Computed values

formula & space group & theory & remark & result \\
\hline
UPt2 & Cmcm & DFT-PBE & - & net moment per formula unit 0.00 μB \\
InAl(BO3)2 & C2 & DFT (r2SCAN) & - & total spin moment 0.00 μB per formula unit \\
HMoO$_5$Rb$_3$ & Cc & DFT (r2SCAN) & - & magnetic moment 0.00 μB per formula unit \\
As$_2$Gd$_3$NaS$_2$ & R$\bar{3}$m & r²SCAN+rVV10 & the magnetic order is undecided & magnetic moment 0.00 μB per formula unit \\
CoPdPt$_2$ & R$\bar{3}$m & DFT (r2SCAN) & - & net moment per formula unit 3.0 μB \\
GaP & - & hybrid DFT (HSE06) & - & magnetic moment 0.00 μB per formula unit \\
CuCo2As2O8 & P-1 & HISS & other calculations of this phase find no net moment & total spin moment per formula unit 7.00 μB \\
spinel CdGa$_2$O$_4$ & - & DFT (r2SCAN) & - & net moment m per formula unit 0.00 μB \\
HfMoO$_6$Ta & P4$_2$nm & r²SCAN+U+rVV10 & - & total spin moment 0.00 μB/formula unit \\
(H3O)ReO4 & P41 & r²SCAN+rVV10 & - & magnetic moment 0.00 μB/formula unit \\
CrIrZn$_7$ & Imm2 & DFT (LDA) & another spin order may be lower & net magnetisation 2.83 μB per formula unit \\
AsLaNaO$_2$RuTeTh & P4/nmm & DFT (r2SCAN) & - & total spin moment 0.00 μB/formula unit \\
AlN$_2$Y & P4/nmm & hybrid DFT (HSE06) & - & total magnetic moment 0.00 μB per formula unit \\
Mn4Fe2InGa & Pmmm & vdW-DF-cx & another spin order may be lower & net magnetic moment 12.30 μB/formula unit \\
TiPd & P4/mmm & DFT (r2SCAN) & - & magnetic moment 0.00 μB per formula unit \\
CdSSe & Pmn2$_1$ & DFT (r2SCAN) & - & net moment per formula unit 0.00 μB \\
ErNiSi$_2$Zn & P4/nmm & DFT (r2SCAN) & 4f moments left out & net moment 0.00 μB/formula unit \\
ClFe$_2$I$_5$ & Amm2 & rev-vdW-DF2 & another spin order may be lower & total spin moment per formula unit 7.92 μB \\
NdSF & Cmme & DFT-PBEsol & - & magnetic moment 0.00 μB/formula unit \\
Co$_4$NbTa & Cmc2$_1$ & DFT (r2SCAN) & doubtful; another spin order may be lower & net moment per formula unit 7.26 μB \\
CaLi$_2$O$_2$ & P$\bar{3}$m1 & PBE0 & - & magnetic moment per formula unit 0.00 μB \\
MoO$_6$V$_3$ & R3 & AM05 & other calculations of this phase find no net moment & total magnetic moment 3.10 μB per formula unit \\
IrO$_4$Ta & Fdd2 & hybrid DFT (HSE06) & - & net magnetic moment 0.00 μB/formula unit \\
FeB-type LaSi & Pnma & BLYP & - & net moment 0.00 μB/formula unit \\
Al$_2$Co$_2$Ti & I4/mmm & hybrid DFT (HSE06) & another spin order may be lower & magnetic moment 2.98 μB per formula unit \\
Dy$_2$MgO$_6$Sn & P2$_1$/c & DFT (r2SCAN) & 4f moments left out & net magnetic moment 0.00 μB per formula unit \\
VCl$_2$·H$_2$O & Cmcm & r²SCAN+rVV10 & - & magnetic moment 0.00 μB per formula unit \\
BeCl2 & P-43n & r²SCAN0 & - & net magnetisation 0.00 μB per formula unit \\
IrPmSi$_2$ & Cmcm & DFT (r2SCAN) & 4f moments left out & total magnetic moment 0.00 μB/formula unit \\
Fe$_8$Ge$_3$Mn$_4$Si & R$\bar{3}$m & DFT-PBE & - & magnetic moment 0.00 μB per formula unit \\
Fe$_5$Ir$_3$ & Cmmm & DFT (r2SCAN) & - & net moment 18.5 μB/formula unit \\
N$_{10}$OZr$_{10}$ & P3 & DFT (r2SCAN) & - & net moment m per formula unit 0.00 μB \\